Simulation summary

[GGA-PBE] Sn2GeSiO8 in Cmm2: cell volume V = 255.9 Å³, number of formula units Z = 2
[HSE06] KLiNb2O6 in R3 (remark: doubtful): volume of the conventional unit cell (hexagonal axes) = 379.6 Å³, number of formula units Z = 3, volume per atom = 12.65 Å³
[GGA-PBEsol] NbTa2TiC2 in Pm: volume of the unit cell (6 atoms) = 80.48 Å³
[HSE06] L10 PtCo (remark: doubtful: it relaxed to a cell whose proportions differ from the given one's by over 8%): volume of the unit cell (Z = 1) = 28.37 Å³, volume per atom = 14.18 Å³
[r²SCAN] InKCl3F in P6322: cell volume V = 371.8 Å³, number of formula units Z = 2, volume per atom = 30.98 Å³
[rev-vdW-DF2] Sn3NbS2Se6 in P2/m: unit cell volume (12 atoms) = 297.8 Å³
[r²SCAN] InSc2C in R3m: unit cell volume (hexagonal axes, Z = 3) = 222.0 Å³, volume per atom = 18.50 Å³
[r²SCAN] Pd3VTi2Ge3 in Amm2 (remark: not the ground state; doubtful): cell volume (18 atoms) = 274.4 Å³
[PET-MAD-S 1.6 (machine-learned potential)] AgInCuSn in Pm (remark: doubtful: it relaxed to a cell whose proportions differ from the given one's by over 8%): volume of the conventional unit cell (Z = 2) = 159.7 Å³
[r²SCAN+rVV10] LiFrAt2 in P4/nmm: unit-cell volume = 358.2 Å³, number of formula units Z = 2, volume per atom = 44.77 Å³
[PET-OMat-S (machine-learned potential)] GaScYLaC in Pmmm: conventional cell volume (15 atoms) = 344.4 Å³
[r²SCAN] Be4Ni8KP3 in P4/mmm: volume of the unit cell = 195.2 Å³, number of formula units Z = 1, volume per atom = 12.20 Å³
[PET-MAD-S 1.6 (machine-learned potential)] ordered Ga0.5Al0.5As0.5Sb0.5 in R3m: conventional cell volume (hexagonal axes) = 310.1 Å³, number of atoms in the cell = 12
[r²SCAN] Mg5SeTe4 in I-4m2: unit cell volume = 641.3 Å³, number of formula units Z = 2
[SOGGA] silicon dioxide in I4/m: unit-cell volume = 227.0 Å³, number of atoms in the cell = 24
[GGA-PBEsol] PtCs2C2 in P-3m1: conventional cell volume (5 atoms) = 141.1 Å³
[r²SCAN] Au4Nb3 in I4/mmm: cell volume = 246.3 Å³, number of atoms in the cell = 14, volume per atom = 17.59 Å³
[r²SCAN] NiCo2Si6 in P-3m1: unit cell volume = 113.4 Å³, number of atoms in the cell = 9
[r²SCAN] SnCdAgLiSe4 in I-4: conventional cell volume = 433.4 Å³, number of atoms in the cell = 16
[GGA-PBEsol] GaNiO3 in P63/mmc: volume of the conventional unit cell (10 atoms) = 98.55 Å³
[GGA-PBEsol] K3P in P6/mmm: unit cell volume (Z = 1) = 182.7 Å³
[r²SCAN] Rh3W in Pm-3m: volume of the conventional unit cell = 56.34 Å³, number of atoms in the cell = 4
[r²SCAN+rVV10] Sc3Pd2Pt in P4/mmm: volume of the conventional unit cell (6 atoms) = 105.7 Å³
[optB88-vdW] Ni2SrGe2 in I4/mmm: unit cell volume (10 atoms) = 181.8 Å³
[r²SCAN] GaFe8 in I4/mmm: unit cell volume (Z = 2) = 215.2 Å³
[GGA-PBEsol] ordered Cd0.5Hg0.5MnS2 in I-42m: cell volume V = 367.5 Å³, number of atoms in the cell = 16
[r²SCAN+rVV10] Be2ClF7 in Cc: conventional cell volume = 526.0 Å³, number of atoms in the cell = 40, volume per atom = 13.15 Å³
[GFN1-xTB (tight binding)] Ga2Al4PAs5 in P3m1: cell volume V (12 atoms) = 267.3 Å³
[r²SCAN] Pt3NiGeSi3 in Pm: volume of the unit cell = 117.2 Å³, number of formula units Z = 1
[r²SCAN+rVV10] Ni2CoZrP in I-4m2: cell volume (Z = 12) = 745.8 Å³
[r²SCAN] AuLi3Na2O4 in C2/m: unit-cell volume = 235.4 Å³, number of atoms in the cell = 20
[GGA-PBE] Ca5As2Te in I4/mcm: unit-cell volume = 922.6 Å³, number of formula units Z = 4, volume per atom = 28.83 Å³